Calculated properties

Compound & Space group & System & Functional & Result \\
\hline
4H-carborundum & - & V$_{\mathrm{C}}$–F$_{\mathrm{C}}$ center & r²SCAN & lowest energy found relative to the nearest pair (charge +3, 4.35 Å apart) 1.20 eV; lowest energy found relative to the nearest pair (charge +3, 4.36 Å apart) 1.17 eV \\
wurtzite gallium mononitride & P6$_{3}$mc & S$_{\mathrm{N}}$–In$_{\mathrm{Ga}}$ center & r²SCAN & lowest energy found relative to the nearest pair (charge +1, 3.23 Å apart) -0.40 eV; lowest energy found relative to the nearest pair (charge +1, 3.73 Å apart) -0.28 eV; lowest energy found relative to the nearest pair (charge +1, 3.74 Å apart) -0.24 eV; lowest energy found relative to the nearest pair (charge +1, 4.54 Å apart) -0.17 eV \\
2H-moly disulfide & - & Se$_{\mathrm{S}}$–O$_{\mathrm{S}}$ center & r²SCAN & lowest energy found relative to the nearest pair (charge 0, 4.44 Å apart) 0.02 eV; lowest energy found relative to the nearest pair (charge 0, 4.77 Å apart) 0.02 eV \\
diamond cubic elemental silicon & Fd$\bar{3}$m & Zn$_{\mathrm{Si}}$–Te$_{\mathrm{Si}}$ center & r²SCAN & lowest energy found relative to the nearest pair (charge 0, 3.85 Å apart) 1.00 eV; lowest energy found relative to the nearest pair (charge 0, 4.52 Å apart) 1.19 eV; lowest energy found relative to the nearest pair (charge 0, 5.45 Å apart) 1.36 eV \\